Simulation summary

At the r2SCAN with HSE06 band edges level, Sb3Ru on amorphous HfO2 (remark: a learned potential made the glass; doubtful) shows a Schottky barrier Φp of 3.029 eV.
According to r2SCAN+rVV10, C16H18CuO10 (P-1) has a hole effective density of states (Nv) at 300 K of 8.8e+20 cm⁻³, a splitting between the top valence band and the next same-spin band of 0.59 eV and an energy offset to the valence-band maximum of the other spin channel of 0.27 eV.